Calculated properties

Nb2O5 (P1), C on O's site, site 1a at 0.44 0.32 0.56 | DFT-HSE06 | (+2/+1) level relative to the valence band maximum 1.34 eV | (+2/+1) level's depth below the conduction band minimum 1.71 eV | (-1/-2) level relative to the valence band maximum 1.73 eV | (-1/-2) level's depth below the conduction band minimum 1.32 eV
Cu<sub>6</sub>SnWSe<sub>8</sub> (F-43m, cubic), vacancy on the Cu sublattice (V<sub>Cu</sub>) | DFT-HSE06 | acceptor ionization energy (0/-1) 0.14 eV | (0/-1) level's depth below the conduction band minimum 0.91 eV